Simulation summary

formula  space group  method  result
R8 Ge  R-3  DFT (PBE)  conventional cell volume (hexagonal axes, 24 atoms) 519.0 Å³; volume per atom 21.62 Å³
CsCdAs  P4/nmm  DFT (PBEsol)  conventional cell volume (6 atoms) 183.4 Å³
Cs3Y2Br9  P-3m1  r2SCAN+rVV10  conventional cell volume 508.5 Å³; number of atoms in the cell 14
tantalum trichloride  C2/m  DFT-LDA  conventional cell volume (16 atoms) 342.9 Å³
B-vanadium(V) oxide  C2/c  BEEF-vdW  conventional cell volume (28 atoms) 302.4 Å³
LiFe2IO6  R3  DFT (PBEsol)  conventional cell volume (hexagonal axes, 30 atoms) 333.4 Å³
Nb2WMo2  Cmcm  r2SCAN meta-GGA  conventional cell volume (20 atoms) 330.6 Å³
Ba2SrUO6  P21/c  r2SCAN meta-GGA  conventional cell volume 348.6 Å³; number of formula units Z 2; volume per atom 17.43 Å³
perovskite RbVF3  -  DFT (PBEsol)  conventional cell volume (5 atoms) 70.80 Å³
LiLaSn2  Cmcm  r2SCAN meta-GGA  conventional cell volume (Z = 4) 404.9 Å³
ScRuAs  P-62m  r2SCAN meta-GGA  conventional cell volume (9 atoms) 145.3 Å³
HfZr3C2N2  Cmmm  DFT (PBEsol)  conventional cell volume (16 atoms) 194.2 Å³; volume per atom 12.14 Å³
MgSnZn2O4  P-42m  MACE-MPA-0+D3(BJ) (machine-learned potential)  conventional cell volume 109.2 Å³; number of atoms in the cell 8
CsFeS2  I-42d  DFT (PBE)  conventional cell volume 460.0 Å³; number of formula units Z 4
Cs2AuCl  R-3m  r2SCAN meta-GGA  conventional cell volume (hexagonal axes) 546.3 Å³; number of formula units Z 3
barium yttrium tantalate  I4/m  r2SCAN meta-GGA  conventional cell volume 301.8 Å³; number of formula units Z 2